formula & symmetry & theory & result \\
\hline
tetragonal Ag4AuZn4 & I4/mmm & DFT (r2SCAN) & ΔEf 0.0 eV per atom \\
orthorhombic Sr2CuPdAl6 & Amm2 & LDA (VWN) & electronic density of states near the Fermi level (within about 0.4 eV) 0.421 states/eV per atom \\